Computed values

cation-ordered rocksalt lithium orthoniobate, O 1s level by hybrid DFT (HSE06) -> binding energy from the valence band top 526.33 eV
O6PtPuRa2 [No. 225] by r²SCAN+U -> energy above hull 0.0 meV/atom, density 10.67 g/cm³
ScMgAuHg [F-43m] by DFT (r2SCAN) -> computed band gap with spin-orbit coupling 0.00 eV
BiSi2Sr6 [No. 71] by DFT (r2SCAN) -> nearest neighbours (Si–Si) 2.42 Å, nearest neighbours (Sr–Si) 3.18 Å, nearest neighbours (Sr–Bi) 3.52 Å
AlCoMn2 [No. 216] by DFT (r2SCAN) -> colour CIELAB (L*) 78, colour CIELAB (a*) -2, colour CIELAB (b*) 4, colour CIELAB (C*) 5
NiO12Pu3Tl2 [No. 12] by hybrid DFT (HSE06) -> computed least direct gap 2.13 eV
rock-salt YSb [Fm-3m] by r²SCAN+rVV10 -> states at the Fermi level 0.11 per eV per atom
delta-AuSn, +1% [1-100] uniaxial strain by DFT (r2SCAN) -> lattice constant c 5.577 Å, density 11.39 g/cm³, mean distance to the nearest neighbour 2.834 Å, longest distance from Au to its first shell of neighbours 2.885 Å, mean transverse strain -0.373 %; vs experimental value: unstrained AuSn (NiAs type, P63/mmc): a = 4.314, c = 5.512 Å; unstrained AuSn (δ, NiAs type, P63/mmc): density = 11.74 g/cm³